Formula & Space group & Method & Remark & Result \\
\hline
KLa(CO$_{3}$)$_{2}$ & #122 & r2SCAN meta-GGA & - & cell volume V 689.6 Å³; number of atoms in the cell 40 \\
HfMnCrO6 & P312 & r2SCAN meta-GGA & - & cell volume V 92.68 Å³; number of atoms in the cell 9 \\
Y$_{4}$RhAg & #216 & r2SCAN meta-GGA & - & cell volume V 2459 Å³; number of formula units Z 16; volume per atom 25.61 Å³ \\
Be2AlGa3O8 & Pm & GGA-PBE & - & cell volume V 159.1 Å³; number of atoms in the cell 14 \\
Cd$_{2}$OSe & #166 & GGA-PBEsol & - & cell volume V (hexagonal axes, 12 atoms) 208.9 Å³; volume per atom 17.41 Å³ \\
CuZn2AlS4 & I-4 & HSE06 hybrid DFT & - & cell volume V 308.8 Å³; number of atoms in the cell 16 \\
Cs$_{2}$Ag$_{2}$TiS$_{4}$ & #132 & GGA-PBEsol & - & cell volume V 478.5 Å³; number of atoms in the cell 18 \\
BiInS4 & P2/m & vdW-DF3-opt2 & - & cell volume V 147.4 Å³; number of formula units Z 1; volume per atom 24.57 Å³ \\
Be$_{2}$Sb$_{2}$O$_{5}$ & #15 & r2SCAN meta-GGA & - & cell volume V (Z = 4) 424.8 Å³ \\
Sr2TiSnO6 & Fm-3m & rigid-ion Morse (force field) & - & cell volume V (Z = 4) 509.4 Å³ \\
InAl$_{3}$Ga$_{2}$PAs$_{5}$ & #8 & GGA-PBEsol & - & cell volume V (24 atoms) 557.4 Å³; volume per atom 23.22 Å³ \\
La$_{2}$GeSb & #131 & r2SCAN+rVV10 & - & cell volume V (Z = 4) 520.0 Å³; volume per atom 32.50 Å³ \\
B2 ScRu & - & r2SCAN+rVV10 & - & cell volume V 32.24 Å³; number of formula units Z 1 \\
Pb3HfTi2O9 & P4/mmm & GGA-PBE & - & cell volume V (15 atoms) 197.3 Å³ \\
Sr3Fe2O4F2 & I4/mmm & HSEsol & - & cell volume V 299.9 Å³; number of formula units Z 2 \\
Co$_{3}$Cu$_{3}$Sn$_{2}$ & #6 & MACE-MPA-0 (machine-learned potential) & doubtful: it relaxed to a cell whose proportions differ from the given one's by over 8% & cell volume V (Z = 1) 106.9 Å³ \\